Y4FeRuCo2 (space group Pm), biaxially strained by -0.75% in the (010) plane; PBEsol; density of states within about 0.2 eV of the Fermi level 0.968 states/eV per atom; spin polarisation near the Fermi level -31.92 %; largest spin moment on one atom 1.269 μB; energy relative to the unstrained cell 0.883 meV/atom; mean in-plane stress, positive in tension -0.961 GPa
Au5CuSn6 (space group P-31m); r²SCAN; energy of formation -0.10 eV per atom
KZnBe3F9 (space group P-6c2); r²SCAN (remark: signs depend on the cell's orientation); electrons' part of the Pockels coefficient (r22) -0.07 pm/V
Ca2SnS4 (space group Pnma); HSE06; electronic permittivity 4.25; refractive index 2.06; birefringence 0.127; reflectance below the gap 0.120; electronic polarisability 23.0 Å³ per formula unit